Crystal  Space group  Functional  Result
MnNiTe2  R-3m  PET-OMat-S (machine-learned potential)  conventional cell volume (hexagonal axes, 12 atoms) 250.0 Å³
CaTaN2  P63/mmc  DFT (r2SCAN)  conventional cell volume 95.92 Å³; number of formula units Z 2; volume per atom 11.99 Å³
BaPr2Sc2O7  I4/mmm  DFT (PBEsol)  conventional cell volume 334.9 Å³; number of formula units Z 2
Pd9B2  P-31m  DFT (r2SCAN)  conventional cell volume (11 atoms) 150.8 Å³
trigonal Al5GaN6  P31m, no. 157  DFT (PBE)  conventional cell volume (12 atoms) 129.8 Å³
tetragonal K2NaTiOF5  I4, no. 79  DFT (r2SCAN)  conventional cell volume 286.2 Å³; number of atoms in the cell 20
CoFe  Imma  PET-OMat-S (machine-learned potential)  conventional cell volume 91.35 Å³; number of formula units Z 4
Ni2In3Sn  Fmm2  PET-OMat-S (machine-learned potential)  conventional cell volume (24 atoms) 454.4 Å³
orthorhombic PbBiO2I  Cmcm, no. 63  r²SCAN+rVV10  conventional cell volume 444.8 Å³; number of formula units Z 4
TcOCl2F  Immm  vdW-DF3-opt2  conventional cell volume 203.0 Å³; number of formula units Z 2
Sn4SO7  R3  DFT (r2SCAN)  conventional cell volume (hexagonal axes) 435.8 Å³; number of formula units Z 3
Ag3La  Fm-3m  DFT (r2SCAN)  conventional cell volume 363.9 Å³; number of atoms in the cell 16; volume per atom 22.74 Å³
trigonal Nb2S3  P-31m, no. 162  DFT (PBEsol)  conventional cell volume (Z = 4) 344.8 Å³; volume per atom 17.24 Å³
Re2SSeTe2  P-1  r²SCAN+D3(BJ)  conventional cell volume 271.2 Å³; number of atoms in the cell 12
LiZnInP2  P-4m2  hybrid DFT (HSE06)  conventional cell volume 98.25 Å³; number of formula units Z 1
monoclinic Na3Ca2USe6  C2/m, no. 12  r²SCAN+rVV10  conventional cell volume (Z = 2) 612.0 Å³
SnSi3Ge4  P3m1  CHGNet 0.3.0 (machine-learned potential)  conventional cell volume 190.1 Å³; number of formula units Z 1
cubic LaPt  Fm-3m, no. 225  r²SCAN+SOC  conventional cell volume 216.0 Å³; number of formula units Z 4
rhombohedral Hg2Zn2Se3Te  R3m, no. 160  hybrid DFT (HSE06)  conventional cell volume (hexagonal axes, 24 atoms) 666.1 Å³
Mo3FeS4  P-1  DFT (r2SCAN)  conventional cell volume (Z = 2) 271.8 Å³
chalcostibite CuSbS2  Pnma  r²SCAN+rVV10  conventional cell volume (16 atoms) 328.8 Å³; volume per atom 20.55 Å³
tetragonal TiNbAl6  P4/mmm, no. 123  DFT (PBEsol)  conventional cell volume (8 atoms) 124.7 Å³
cubic Ce2S3O  Pn-3m, no. 224  DFT (PBEsol)  conventional cell volume 244.8 Å³; number of formula units Z 2
hexagonal SrPdCu4  P-6m2, no. 187  DFT (r2SCAN)  conventional cell volume (6 atoms) 97.58 Å³; volume per atom 16.26 Å³
Na2Yb2B2TeO10  P21/c  DFT (r2SCAN)  conventional cell volume (34 atoms) 399.2 Å³
cubic LaPd3Se4  Pm-3n, no. 223  r²SCAN+rVV10  conventional cell volume (16 atoms) 349.9 Å³
Ta3Ge  I-4  DFT (r2SCAN)  conventional cell volume (Z = 8) 551.7 Å³
orthorhombic Cu2OF2  Fddd, no. 70  DFT (r2SCAN)  conventional cell volume 584.0 Å³; number of atoms in the cell 40
tetragonal Zn3Te2Se  I-4m2, no. 119  hybrid DFT (HSE06)  conventional cell volume (12 atoms) 324.0 Å³; volume per atom 27.00 Å³
orthorhombic La2AlP3  Pnma, no. 62  hybrid DFT (HSE06)  conventional cell volume (Z = 4) 560.4 Å³
monoclinic Cd2Si2P3Bi  C2, no. 5  DFT (r2SCAN)  conventional cell volume 380.5 Å³; number of formula units Z 2
YInTi2O7  Imma  DFT (PBEsol)  conventional cell volume (Z = 4) 499.4 Å³